Calculated properties

With DFT-r2SCAN, we obtain for CsAuPo [P6₃/mmc] a heat of formation of -0.67 eV/atom.
With DFT-r2SCAN, we obtain for InS [Pnnm] a heat of formation of -0.70 eV/atom. In experiments on it, the formation enthalpy is -138.1 kJ/mol (298.15 K).